Computed values

Calculations on NaZr3N4 in R-3m with r2SCAN yield a conventional cell volume (hexagonal axes) of 304.8 Å³ and a number of atoms in the cell of 24.
Calculations on ordered Cs0.5K0.5MgP in P4mm with r²SCAN+rVV10 yield a conventional cell volume of 161.5 Å³ and a number of atoms in the cell of 6.
With HSE06+D3, we obtain for ZnGaAsTe in R3m a conventional cell volume (hexagonal axes, 12 atoms) of 295.8 Å³.
Calculations on Y5Pb3 in P63/mcm with HSE06 yield a conventional cell volume (Z = 2) of 468.6 Å³ and a volume per atom of 29.29 Å³.